First-principles data

[vdW-DF3-opt1] Al5 Mn1 in P-62m, no. 189, +1.5% biaxial strain in the (0001) plane: frequency of the lowest Γ-point optical mode (negative values denote imaginary frequencies) = 164.2 cm⁻¹
[r2SCAN+rVV10 shifted to the HSE06 gap] Ac2 Br1 N1 O1 in I-4m2, no. 119: n∞ = 2.22, electronic contribution to the dielectric constant = 4.92, refractive index at a wavelength of 589 nm = 2.33, optical anisotropy Δn in the long-wavelength limit = 0.063, birefringence value (Δn) at λ = 589 nm = 0.093, energy at which direct absorption first reaches 1 per micrometre = 2.68 eV
[r2SCAN+rVV10] Br6 Cs2 Li1 Tl1 in Fm-3m, no. 225: energy above the convex hull = 5 meV atom⁻¹, cohesive energy per atom = 2.90 eV atom⁻¹, D_calc = 4.89 g/cm^3, formation energy with SOC = -1.444 eV atom⁻¹
[r2SCAN meta-GGA] Cd1 Mg1 S1 Se1 in P3m1, no. 156, -1.5% biaxial strain in the (0001) plane: frequency of the lowest Γ-point optical mode (negative values denote imaginary frequencies) = 56.10 cm⁻¹, average lattice thermal conductivity at 300 K = 9.357 W m-1 K-1, 300 K lattice thermal conductivity (LTC) transverse to the c axis = 10.37 W m-1 K-1, κL,c(300 K) = 7.327 W m-1 K-1, κl,avg (300 K, no isotope scattering) = 9.697 W m-1 K-1
[r2SCAN+rVV10 shifted to the HSE06 gap] Ge1 K2 P2 in Ibam, no. 72: n∞ = 2.39, electronic contribution to the dielectric constant = 5.73, refractive index at a wavelength of 589 nm = 2.65, optical anisotropy Δn in the long-wavelength limit = 0.360, birefringence value (Δn) at λ = 589 nm = 0.500, energy at which direct absorption first reaches 1 per micrometre = 2.29 eV
[r2SCAN+rVV10] Fe1 Ni1 Sb2 Th2 in I-42d, no. 122: mean atomic volume = 22.9 A^3/atom
[r2SCAN+rVV10 with HSE06 band edges] Na1 P15 in P-1, no. 2, O substitutional on P (OP), site 2i at 0.11 0.91 0.35: ZPL energy for hole capture by the 0 charge state = 1.30 eV, classical hole capture barrier (q = 0) = 0.01 eV
[r2SCAN-L] Ge2 Pd1 Ti2 (100) surface in P4/mbm, no. 127, 9.6 Å film (remark: doubtful: it includes the strain energy of another functional's geometry): surface energy γ = 1.66 J/m2
[r2SCAN meta-GGA] CaBiGaB2O7 in Cmm2: modulus of rigidity = 76 GPa, Young's modulus of elasticity = 195 GPa
[r2SCAN meta-GGA] MnNp3S6 in Cmc21: maximum spin moment within an atomic sphere = 4.08 μB, energy by which the best altermagnetic configuration is favored over the best non-altermagnetic one = -8.3 meV per magnetic atom
[HSE06 hybrid DFT] As2 Lu6 P1 Sb3 in C2/m, no. 12, on the lattice of La6As2PSb3: calculated bandgap energy = 0.00 eV
[HISS+SOC] Ga4 N1 P2 Sb1 in R3m, no. 160: calculated bandgap energy = 0.00 eV
[r2SCAN+rVV10] Au2 K1 Rb1 Te2 in P-3m1, no. 164: reflectance dip wavelength = 660 nm, reflectance at the dip minimum = 23 %
[r2SCAN meta-GGA] Ir1 La1 Mg4 in Pmma, no. 51: abs. cross section per particle volume (small sphere in water, 400–700 nm) = 23 μm²/μm³, abs. cross section per particle volume (small sphere in water, 700–1350 nm) = 5.2 μm²/μm³
[r2SCAN meta-GGA] Rh1 S1 Sb1 in Pbca, no. 61: NN Rh–S separation = 2.44 Å, NN Sb–S separation = 2.51 Å
[r2SCAN meta-GGA] Ag1 Cu2 In3 La3 in P-62m, no. 189: modulus of rigidity = 26.1 GPa, Young's modulus of elasticity = 68.7 GPa, Poisson's ratio = 0.32, D_calc = 7.55 g/cm^3, bulk modulus under hydrostatic loading = 60.3 GPa, AU = 1.8